First-principles data

- ZnAgTi₂ (#123): r2SCAN meta-GGA titanium 3d occupation number per atom 3.1, centre of gravity of the occupied Ti 3d states with respect to the Fermi energy -1.35 eV, silver 4d occupation number per atom 9.7, centre of gravity of the occupied Ag 4d states with respect to the Fermi energy -5.30 eV, zinc 3d occupation number per atom 9.9, centre of gravity of the occupied Zn 3d states with respect to the Fermi energy -7.16 eV
- AgCuZr₄ (#123): r2SCAN meta-GGA zirconium 4d occupation number per atom 3.1, centre of gravity of the occupied Zr 4d states with respect to the Fermi energy -1.64 eV, copper 3d occupation number per atom 9.7, centre of gravity of the occupied Cu 3d states with respect to the Fermi energy -3.47 eV, silver 4d occupation number per atom 9.7, centre of gravity of the occupied Ag 4d states with respect to the Fermi energy -5.45 eV
- Ca₃NTe (#221): r2SCAN meta-GGA nitrogen 2p occupation number per atom 4.9, centre of gravity of the occupied N 2p states with respect to the Fermi energy -3.45 eV, tellurium 5s occupation number per atom 1.8, centre of gravity of the occupied Te 5s states with respect to the Fermi energy -13.33 eV, tellurium 5p occupation number per atom 5.2, centre of gravity of the occupied Te 5p states with respect to the Fermi energy -5.09 eV
- NiCo₃Sc₂ (#194): r2SCAN meta-GGA scandium 3d occupation number per atom 2.0, centre of gravity of the occupied Sc 3d states with respect to the Fermi energy -2.21 eV, cobalt 3d occupation number per atom 7.8, centre of gravity of the occupied Co 3d states with respect to the Fermi energy -2.48 eV, nickel 3d occupation number per atom 8.9, centre of gravity of the occupied Ni 3d states with respect to the Fermi energy -2.05 eV
- Cu₄La₃Si₄ (#71): r2SCAN meta-GGA silicon 3p occupation number per atom 3.2, centre of gravity of the occupied Si 3p states with respect to the Fermi energy -2.36 eV
- Pt₆RhSb (#123): r2SCAN meta-GGA antimony 5p occupation number per atom 3.1, centre of gravity of the occupied Sb 5p states with respect to the Fermi energy -5.83 eV
- CaNpS3 (Pnma): r2SCAN meta-GGA neptunium 6d occupation number per atom 2.3, neptunium 5f occupation number per atom 3.9, centroid of the occupied Np 5f PDOS (E_VBM = 0) -0.85 eV, sulfur 3p occupation number per atom 4.7, centroid of the occupied S 3p PDOS (E_VBM = 0) -2.12 eV
- Ti3Fe5As4 (Pm): r2SCAN meta-GGA titanium 3d occupation number per atom 3.1, centre of gravity of the occupied Ti 3d states with respect to the Fermi energy -2.37 eV, iron 3d occupation number per atom 6.8, centre of gravity of the occupied Fe 3d states with respect to the Fermi energy -3.04 eV, arsenic 4s occupation number per atom 1.6, centre of gravity of the occupied As 4s states with respect to the Fermi energy -12.85 eV
- SnCu₂LaSb (#129): r2SCAN meta-GGA antimony 5p occupation number per atom 3.9, centre of gravity of the occupied Sb 5p states with respect to the Fermi energy -3.64 eV
- In₂AgCsI₈ (#147): r2SCAN+rVV10 indium 5p occupation number per atom 1.6, iodine 5p occupation number per atom 5.3, centroid of the occupied I 5p PDOS (E_VBM = 0) -1.67 eV
- Ga₅In₂Mg₄ (#10): r2SCAN meta-GGA gallium 4p occupation number per atom 2.5, centre of gravity of the occupied Ga 4p states with respect to the Fermi energy -3.24 eV
- Hf2NiGeSi (C2/m): r2SCAN meta-GGA germanium 4p occupation number per atom 3.0, centre of gravity of the occupied Ge 4p states with respect to the Fermi energy -3.74 eV, silicon 3p occupation number per atom 3.1, centre of gravity of the occupied Si 3p states with respect to the Fermi energy -4.10 eV
- Y₄SnC₂Bi (#187): r2SCAN meta-GGA yttrium 4d occupation number per atom 1.9, tin 5s occupation number per atom 1.5, centre of gravity of the occupied Sn 5s states with respect to the Fermi energy -6.95 eV, tin 5p occupation number per atom 2.8, centre of gravity of the occupied Sn 5p states with respect to the Fermi energy -1.81 eV, carbon 2p occupation number per atom 3.4
- SrAg3Ge2 (C2/m): r2SCAN meta-GGA silver 4d occupation number per atom 9.8, centre of gravity of the occupied Ag 4d states with respect to the Fermi energy -4.92 eV, germanium 4s occupation number per atom 1.6, centre of gravity of the occupied Ge 4s states with respect to the Fermi energy -8.49 eV, germanium 4p occupation number per atom 3.5, centre of gravity of the occupied Ge 4p states with respect to the Fermi energy -2.52 eV
- AcInPuO6 (P-31c): r2SCAN+U actinium 5f occupation number per atom 0.4, centroid of the occupied Ac 5f PDOS (E_VBM = 0) -2.20 eV, plutonium 6d occupation number per atom 1.6, centroid of the occupied Pu 6d PDOS (E_VBM = 0) -3.60 eV, plutonium 5f occupation number per atom 4.7, centroid of the occupied Pu 5f PDOS (E_VBM = 0) -1.94 eV
- Ag₃LiTe₂ (#12): r2SCAN meta-GGA silver 4d occupation number per atom 9.9, centroid of the occupied Ag 4d PDOS (E_VBM = 0) -4.53 eV, tellurium 5s occupation number per atom 1.8, centroid of the occupied Te 5s PDOS (E_VBM = 0) -11.42 eV, tellurium 5p occupation number per atom 4.8, centroid of the occupied Te 5p PDOS (E_VBM = 0) -2.73 eV
- Ca2Bi2O5 (P-1): r2SCAN meta-GGA bismuth 6s occupation number per atom 1.6, centroid of the occupied Bi 6s PDOS (E_VBM = 0) -8.17 eV, bismuth 6p occupation number per atom 1.6, centroid of the occupied Bi 6p PDOS (E_VBM = 0) -3.07 eV, oxygen 2p occupation number per atom 5.1, centroid of the occupied O 2p PDOS (E_VBM = 0) -1.87 eV
- La₂C₂S (#15): r2SCAN meta-GGA lanthanum 5d occupation number per atom 1.8, lanthanum 4f occupation number per atom 0.2, centre of gravity of the occupied La 4f states with respect to the Fermi energy -2.40 eV, carbon 2p occupation number per atom 3.0, sulfur 3p occupation number per atom 4.7, centre of gravity of the occupied S 3p states with respect to the Fermi energy -3.78 eV
- Ga₉ZnMg₂ (#123): r2SCAN meta-GGA zinc 3d occupation number per atom 10, centre of gravity of the occupied Zn 3d states with respect to the Fermi energy -7.76 eV, gallium 4s occupation number per atom 1.3, centre of gravity of the occupied Ga 4s states with respect to the Fermi energy -5.65 eV, gallium 4p occupation number per atom 2.2, centre of gravity of the occupied Ga 4p states with respect to the Fermi energy -4.14 eV
- cesium lanthanum double tungstate (#15): r2SCAN meta-GGA tungsten 5d occupation number per atom 3.1, centroid of the occupied W 5d PDOS (E_VBM = 0) -3.63 eV, oxygen 2p occupation number per atom 4.8, centroid of the occupied O 2p PDOS (E_VBM = 0) -1.93 eV
- Zn₂MgCa₂ (#71): r2SCAN meta-GGA zinc 3d occupation number per atom 10, centre of gravity of the occupied Zn 3d states with respect to the Fermi energy -7.37 eV
- Ga₂Pd₄MgSc (#123): r2SCAN meta-GGA scandium 3d occupation number per atom 1.7, centre of gravity of the occupied Sc 3d states with respect to the Fermi energy -2.98 eV, palladium 4d occupation number per atom 9.4, centre of gravity of the occupied Pd 4d states with respect to the Fermi energy -3.56 eV, gallium 4s occupation number per atom 1.2, centre of gravity of the occupied Ga 4s states with respect to the Fermi energy -7.06 eV
- HfCoSi (P4/nmm): r2SCAN meta-GGA hafnium 5d occupation number per atom 3.2, centre of gravity of the occupied Hf 5d states with respect to the Fermi energy -2.45 eV, cobalt 3d occupation number per atom 8.0, centre of gravity of the occupied Co 3d states with respect to the Fermi energy -2.14 eV, silicon 3p occupation number per atom 3.1, centre of gravity of the occupied Si 3p states with respect to the Fermi energy -3.69 eV
- Cs2RbAu3Sb2 (R-3m): r2SCAN+rVV10 antimony 5s occupation number per atom 1.7, centroid of the occupied Sb 5s PDOS (E_VBM = 0) -8.56 eV, antimony 5p occupation number per atom 4.2, centroid of the occupied Sb 5p PDOS (E_VBM = 0) -1.65 eV
- RhBiO₃ (#161): r2SCAN meta-GGA bismuth 6s occupation number per atom 1.8, centroid of the occupied Bi 6s PDOS (E_VBM = 0) -9.37 eV, bismuth 6p occupation number per atom 1.3, centroid of the occupied Bi 6p PDOS (E_VBM = 0) -4.78 eV, rhodium 4d occupation number per atom 7.3, centroid of the occupied Rh 4d PDOS (E_VBM = 0) -2.59 eV
- Ir₄Ba₃Ge₁₆ (#139): r2SCAN meta-GGA barium 5p occupation number per atom 6.0, centre of gravity of the occupied Ba 5p states with respect to the Fermi energy -13.61 eV, iridium 5d occupation number per atom 8.1, centre of gravity of the occupied Ir 5d states with respect to the Fermi energy -3.18 eV, germanium 4s occupation number per atom 1.5, centre of gravity of the occupied Ge 4s states with respect to the Fermi energy -8.45 eV
- K₃EuGe₃O₁₀H₂ (#62): r2SCAN meta-GGA potassium 3p occupation number per atom 6.0, centroid of the occupied K 3p PDOS (E_VBM = 0) -12.19 eV, europium 5d occupation number per atom 1.2, centroid of the occupied Eu 5d PDOS (E_VBM = 0) -2.68 eV, europium 4f occupation number per atom 6.2, centroid of the occupied Eu 4f PDOS (E_VBM = 0) -0.75 eV
- Zr2SnGeTe2 (P-4m2): r2SCAN meta-GGA zirconium 4d occupation number per atom 3.1, centre of gravity of the occupied Zr 4d states with respect to the Fermi energy -2.88 eV, tin 5s occupation number per atom 1.3, centre of gravity of the occupied Sn 5s states with respect to the Fermi energy -7.91 eV, tin 5p occupation number per atom 2.6, germanium 4s occupation number per atom 1.4
- Cu₆BiSe₆ (#62): r2SCAN meta-GGA bismuth 6s occupation number per atom 1.9, centre of gravity of the occupied Bi 6s states with respect to the Fermi energy -10.99 eV, bismuth 6p occupation number per atom 2.4, copper 3d occupation number per atom 9.7, centre of gravity of the occupied Cu 3d states with respect to the Fermi energy -2.38 eV, selenium 4p occupation number per atom 4.7
- Ga₂AuAgBa (#44): r2SCAN meta-GGA barium 5p occupation number per atom 6.0, centre of gravity of the occupied Ba 5p states with respect to the Fermi energy -13.61 eV, silver 4d occupation number per atom 9.8, centre of gravity of the occupied Ag 4d states with respect to the Fermi energy -4.97 eV, gold 5d occupation number per atom 9.7, centre of gravity of the occupied Au 5d states with respect to the Fermi energy -4.64 eV
- In₃Ni₂Mg₄ (#12): r2SCAN meta-GGA nickel 3d occupation number per atom 9.0, centre of gravity of the occupied Ni 3d states with respect to the Fermi energy -1.73 eV, indium 5s occupation number per atom 1.4, centre of gravity of the occupied In 5s states with respect to the Fermi energy -5.90 eV, indium 5p occupation number per atom 3.0, centre of gravity of the occupied In 5p states with respect to the Fermi energy -2.92 eV
- NpCeAsO (#4): r2SCAN+rVV10 cerium 5d occupation number per atom 1.7, centre of gravity of the occupied Ce 5d states with respect to the Fermi energy -3.36 eV, cerium 4f occupation number per atom 1.2, centre of gravity of the occupied Ce 4f states with respect to the Fermi energy -0.35 eV, neptunium 6d occupation number per atom 1.9, centre of gravity of the occupied Np 6d states with respect to the Fermi energy -3.41 eV